Calculated properties

Task: estimate the optB88-vdW result for InTeI in P2_1/c.
Answer: volume of the conventional unit cell 444.5 Å³ and number of formula units Z 4

Task: estimate the DFT (r2SCAN) result for Ca3Pd in Pnma.
Answer: volume of the conventional unit cell 503.8 Å³ and number of formula units Z 4

Q: What does vdW-DF-C09 give for MgCdSe2 in R3m?
A: The volume of the conventional unit cell (hexagonal axes) is 333.7 Å³ and the number of formula units Z is 3.

Q: What does DFT (r2SCAN) give for cubic perovskite CsMgCl3 in Pm-3m?
A: The volume of the conventional unit cell is 131.0 Å³, the number of formula units Z is 1 and the volume per atom is 26.20 Å³.

Q: What does r2SCAN+D3(BJ) give for TaHfMoS6 in P3m1?
A: The volume of the conventional unit cell (Z = 1) is 176.6 Å³ and the volume per atom is 19.63 Å³.

Q: What does vdW-DF-C09 give for B2NAs in P-6m2?
A: The volume of the conventional unit cell (4 atoms) is 51.64 Å³.

Task: estimate the DFT (PBE) result for Ga3AlP4 in R3m.
Answer: volume of the conventional unit cell (hexagonal axes) 1001 Å³ and number of formula units Z 6

Q: What does PBE0 give for tetragonal LaVO4 in I41/amd?
A: The volume of the conventional unit cell (Z = 4) is 363.1 Å³ and the volume per atom is 15.13 Å³.

Q: What does r2SCAN+SOC give for Ca4PdPtAu2P4 in Imm2?
A: The volume of the conventional unit cell is 488.2 Å³ and the number of atoms in the cell is 24.

Task: estimate the r2SCAN+rVV10 result for KNaRuBr6 in P312.
Answer: volume of the conventional unit cell (9 atoms) 289.6 Å³ and volume per atom 32.18 Å³

Q: What does DFT (PBEsol) give for tau-MnAl in P4/mmm?
A: The volume of the conventional unit cell is 25.51 Å³ and the number of atoms in the cell is 2.

Task: estimate the DFT (PBE) result for Cu6InBi in Pmm2.
Answer: volume of the conventional unit cell (Z = 1) 124.4 Å³ and volume per atom 15.55 Å³

Q: What does WC give for NaAlGeSe4 in I-4?
A: The volume of the conventional unit cell (Z = 2) is 370.2 Å³.

Task: estimate the PET-OMat-S (machine-learned potential) result for ordered ZnS0.25Te0.75 in R3m.
Answer: volume of the conventional unit cell (hexagonal axes) 651.8 Å³ and number of atoms in the cell 24

Task: estimate the PBE+D3(BJ) result for Li2CdGeO4 in C2/m.
Answer: volume of the conventional unit cell (Z = 2) 166.1 Å³

Task: estimate the HISS result for Cu2ZnPbSe4 in I-4.
Answer: volume of the conventional unit cell (Z = 2) 379.4 Å³

Q: What does PET-MAD-S 1.6 (machine-learned potential) give for GaAlBP3 in P3m1?
A: The volume of the conventional unit cell (Z = 2) is 209.0 Å³.

Q: What does optPBE-vdW give for LaAuAs in P63/mmc?
A: The volume of the conventional unit cell is 146.9 Å³, the number of atoms in the cell is 6 and the volume per atom is 24.49 Å³.

Q: What does PET-OMAD-S+D3(BJ) (machine-learned potential) give for Mg3N2 in P6_3/mmc?
A: The volume of the conventional unit cell is 122.3 Å³, the number of formula units Z is 2 and the volume per atom is 12.23 Å³.

Task: estimate the DFT (r2SCAN) result for K4ZnSi2O7 in P-1.
Answer: volume of the conventional unit cell 234.1 Å³ and number of formula units Z 1

Q: What does PET-OMat-S (machine-learned potential) give for AlGaPAs in I2_12_12_1?
A: The volume of the conventional unit cell (32 atoms) is 710.7 Å³.

Q: What does optB86b-vdW give for SbI in C2/m?
A: The volume of the conventional unit cell (Z = 8) is 607.2 Å³ and the volume per atom is 37.95 Å³.

Task: estimate the mBEEF result for ZnCdHg2S3Se in Pm.
Answer: volume of the conventional unit cell (8 atoms) 201.9 Å³

Task: estimate the hybrid DFT (HSE06) result for RuGa2 in Fddd.
Answer: volume of the conventional unit cell (Z = 8) 335.3 Å³ and volume per atom 13.97 Å³

Q: What does r2SCAN+rVV10 give for Bi2TeS2 in R3m?
A: The volume of the conventional unit cell (hexagonal axes) is 432.0 Å³ and the number of formula units Z is 3.

Task: estimate the r2SCAN+rVV10 result for Ba3ZnGa in Cmcm.
Answer: volume of the conventional unit cell (20 atoms) 773.2 Å³

Q: What does SevenNet-0 (machine-learned potential) give for In2ScAlO6 in P-6m2?
A: The volume of the conventional unit cell is 122.8 Å³ and the number of formula units Z is 1.

Task: estimate the DFT (PBE) result for antifluorite Rb2O in Fm-3m.
Answer: volume of the conventional unit cell 324.1 Å³ and number of atoms in the cell 12

Task: estimate the PBE+D3(BJ) result for HfZrSe3Te3 in Pm.
Answer: volume of the conventional unit cell (8 atoms) 206.3 Å³

Task: estimate the hybrid DFT (HSE06) result for Sc2Pd6B in Fm-3m.
Answer: volume of the conventional unit cell 539.4 Å³ and number of formula units Z 4

Q: What does PET-MAD-S 1.6 (machine-learned potential) give for HgSiN2 in P3m1?
A: The volume of the conventional unit cell (Z = 1) is 49.10 Å³.

Task: estimate the rSCAN result for O3-NaScO2.
Answer: volume of the conventional unit cell (hexagonal axes) 139.3 Å³, number of atoms in the cell 12 and volume per atom 11.61 Å³